Computed values

- Ir6ZnGa5 (Immm): r²SCAN Fermi-level density of states 0.15 per eV per atom
- monoclinic HgLi2S2 (C2/m): derived from HSE06, and from the study of doping limits (r2SCAN+rVV10, against HSE06's band edges) separation of the n-type and p-type Fermi-level pinning energies 1.38 eV
- orthorhombic Cu2Ca (Imma): HSE06 computed VBM–CBM gap 0.0 eV
- Fe4IrGa (P4/mmm): r²SCAN Bader volume averaged over Fe sites 11.2 Å3, Bader volume averaged over Ir sites 18.1 Å3, Bader volume averaged over Ga sites 12.8 Å3
- tetragonal In2Te2S (I4_1md), conduction-band electrons: r2SCAN + spin-orbit coupling thermopower at 600 K for a doping level of 1e+18 cm⁻³ -627 uV/K, thermopower at 600 K for a doping level of 1e+19 cm⁻³ -432 uV/K, thermopower at 600 K for a doping level of 1e+20 cm⁻³ -252 uV/K, thermopower at 600 K for a doping level of 1e+21 cm⁻³ -95 uV/K
- tetragonal Al6PtY (P4/mmm): r²SCAN Drude plasma frequency 4.28 eV, rms Fermi velocity ⟨v_F²⟩^(1/2) 8.31 ×10⁵ m/s, figure of merit ρ0λ 23.7 ×10⁻¹⁶ Ω m², smallest principal plasma frequency 4.21 eV, Drude plasma energy (maximum over directions) 4.31 eV, ρλ product along the best axis 22.4 ×10⁻¹⁶ Ω m²
- monoclinic Be2Ge2As3P (C2): r²SCAN electronic contribution to the dielectric constant from r2SCAN 10.75
- cubic GaCu4Zr (F-43m): r²SCAN ε2^inter(0.5 eV) 18, ε2^inter(0.75 eV) 9.2, ε2^inter(1 eV) 21, ε2^inter(1.25 eV) 83, ε2^inter(1.5 eV) 57, ε2^inter(2 eV) 33